Calculated properties

Q: What does DFT (r2SCAN) give for triclinic K2CdCr2O8·2H2O in P-1, #2?
A: The vibrational entropy (50 K) is 42 J/(mol K), the vibrational entropy (100 K) is 125 J/(mol K), the vibrational entropy (200 K) is 272 J/(mol K), the vibrational entropy (298 K) is 384 J/(mol K), the vibrational entropy (600 K) is 631 J/(mol K) and the vibrational entropy (1000 K) is 838 J/(mol K).

Q: What does r2SCAN+rVV10 give for orthorhombic KTl4I5 in Immm, #71?
A: The vibrational entropy (50 K) is 193 J/(mol K), the vibrational entropy (100 K) is 345 J/(mol K), the vibrational entropy (200 K) is 513 J/(mol K), the vibrational entropy (298 K) is 611 J/(mol K), the vibrational entropy (600 K) is 785 J/(mol K) and the vibrational entropy (1000 K) is 912 J/(mol K).

Q: What does r2SCAN+rVV10 give for monoclinic InAlSnF6 in Cm, #8?
A: The vibrational entropy (50 K) is 40.5 J/(mol K), the vibrational entropy (100 K) is 95.4 J/(mol K), the vibrational entropy (200 K) is 189.0 J/(mol K), the vibrational entropy (298 K) is 260.1 J/(mol K), the vibrational entropy (600 K) is 403.2 J/(mol K) and the vibrational entropy (1000 K) is 514.8 J/(mol K).

Task: estimate the DFT (r2SCAN) result for monoclinic Ca2PtScO6 in P21/c, #14.
Answer: vibrational entropy (50 K) 9 J/(mol K), vibrational entropy (100 K) 42 J/(mol K), vibrational entropy (200 K) 125 J/(mol K), vibrational entropy (298 K) 197 J/(mol K), vibrational entropy (600 K) 350 J/(mol K) and vibrational entropy (1000 K) 472 J/(mol K)